| Crystal | Space group | Case | Functional | Result |
|---|---|---|---|---|
| Cu₂ZnAlSe₄ | I4̄2m | - | r²SCAN | hyperbolic bandwidth 0.07 eV; interband ε_2 averaged over 800–2500 nm 3.9 |
| Ta3Ir | Pm-3n | - | r²SCAN | elastic shear modulus 136 GPa; E-modulus 348 GPa; Poisson's coefficient ν 0.28; ρ 18 g/cm³; bulk modulus 260 GPa; A_U 0.50 |
| Mn5Si | C2/m | (001) surface | r²SCAN | surface energy 1.87 J/m2 |
| Ca₂Pt₃CuGe₄ | P4̄m2 | - | r²SCAN | N_3d(E_F) of Ca in states/(eV·Ca atom) 0.33; N_5d(E_F) of Pt in states/(eV·Pt atom) 0.29; N_3d(E_F) of Cu in states/(eV·Cu atom) 0.15; N_4s(E_F) of Ge in states/(eV·Ge atom) 0.050; N_4p(E_F) of Ge in states/(eV·Ge atom) 0.44 |